Calculated properties

formula & space group & theory & result \\
\hline
ScZrPt$_{2}$SnBi & P$\bar{4}$m2, No. 115 & r2SCAN meta-GGA & unit cell volume (6 atoms) 133.1 Å³ \\
YFBr$_{2}$ & P6$_{3}$/mmc, No. 194 & HSE06+D3 & unit cell volume 195.0 Å³; number of atoms in the cell 8; volume per atom 24.37 Å³ \\